Computed values

| formula | symmetry | functional | zero-point vibrational energy (ZPVE) from the r2SCAN meta-GGA [meV per atom] | maximum phonon wavenumber at the r2SCAN level [cm-1] | minimum r2SCAN phonon frequency at cell-doubling zone-boundary points (negative if imaginary) [cm-1] | first phonon band gap edge ratio from r2SCAN (upper/lower, 1 when there is no gap) | square root of the one-axis MSD of lithium atoms at 0 K calculated with the r²SCAN functional [Å] | lithium phonon band centre ωav (r2SCAN) [cm-1] |
|---|---|---|---|---|---|---|---|---|
| LiTl2CrF6 | R-3m | harmonic phonons (r2SCAN, with PBEsol+U's Born charges) | 42.6 | 582 | 25 | 1.19 | 0.0958 | 294 |